Simulation summary

[r2SCAN+rVV10 with HSE06 band edges] film of Cmcm niobium monoboride (010) on R-3m yttrium oxyfluoride (0001) (remark: this method failed a lab check: a barrier's change between two metals on one substrate): electron Schottky barrier = 1.62 eV, hole Schottky barrier = 5.04 eV
[r2SCAN with HSE06 band edges] Lu4Zr3O12 in P1, F on O's site, site 1a at 0.07 0.6 0.9, in the growth that favours it most: formation energy E_f of the defect with charge +1 for a Fermi level at the top of the valence band = -3.96 eV, formation energy E_f of the defect with charge 0 for a Fermi level at the top of the valence band = 0.66 eV, formation energy E_f of the defect with charge -1 for a Fermi level at the top of the valence band = 6.01 eV
[DFT-r2SCAN] KAgF3 in Pnma: second-order elastic constant C11 = 66.2 GPa, second-order elastic constant C12 = 35.9 GPa, second-order elastic constant C13 = 44.5 GPa, second-order elastic constant C22 = 94.1 GPa, second-order elastic constant C23 = 36.6 GPa, second-order elastic constant C33 = 61.6 GPa
[DFT-r2SCAN] MgBiS2Br, (100)-oriented film, around 13 Å in thickness, indices relative to the ordered structure's axes, outermost Bi exchanged for La: E_vac − E_VBM = 3.8 eV